Simulation summary

We ran r2SCAN on intermetallic LaAuGaAl2 in Imm2 and found that its Fermi-level DOS including spin-orbit effects is 0.24 per eV per atom. We ran r2SCAN on CuAuWTe4 in I222 and found that its magnetic moment is 0.00 μ_B/atom. When Ga4Al3As3Sb4 in R3m (on the lattice of Ga4Al3P3Sb4) is calculated with HSE06, the calculated bandgap is 0.40 eV. When GeSbTe3 in R-3 is calculated with HSE06+SOC, the S (undoped, 300 K) is -358 uV/K, the S (undoped, 600 K) is -160 uV/K and the S (undoped, 900 K) is -102 uV/K. When HfNbMo2 in P4/mmm is calculated with r2SCAN, the shortest Nb–Mo distance is 2.78 angstrom and the shortest Hf–Mo distance is 2.88 angstrom. When CuInTeO6 in P4_2nm is calculated with r2SCAN, the shortest Te–O distance is 1.93 angstrom, the shortest Cu–O distance is 2.00 angstrom and the shortest In–O distance is 2.11 angstrom. We ran r2SCAN on Y6CO2N2 in C2/m and found that its nitrogen 2p occupation number per atom is 4.1 and its nitrogen 2p band centre (filled states only, Fermi level at zero) is -3.75 eV. When Fr2CdSe2 (francium cadmium selenide) in Ibam is calculated with r2SCAN+rVV10, the cadmium 4d occupation number per atom is 10, the occupied Cd 4d band centre relative to the VBM is -7.61 eV, the selenium 4p occupation number per atom is 5.3 and the occupied Se 4p band centre relative to the VBM is -0.97 eV.